NdPdAs (P6<sub>3</sub>/mmc); HSE06 hybrid DFT; σ<sub>a</sub>/τ (undoped, 300 K): 91 ×10¹⁸ per Ω m s; σ<sub>a</sub>/τ (undoped, 600 K): 96 ×10¹⁸ per Ω m s; σ<sub>a</sub>/τ (undoped, 900 K): 110 ×10¹⁸ per Ω m s; intrinsic electrical conductivity in the c direction divided by the relaxation time at 300 K: 30 ×10¹⁸ per Ω m s; intrinsic electrical conductivity in the c direction divided by the relaxation time at 600 K: 35 ×10¹⁸ per Ω m s; intrinsic electrical conductivity in the c direction divided by the relaxation time at 900 K: 40 ×10¹⁸ per Ω m s
MgZnSe2 (Pmc21); r2SCAN+rVV10 and r2SCAN; k²_max (thickness-shear mode): 1.9 %; maximum effective transverse piezoelectric coefficient e<sub>31</sub>,f: 0.26 C m⁻²; largest piezoelectric energy harvesting (PEH) figure of merit: 1.0 GPa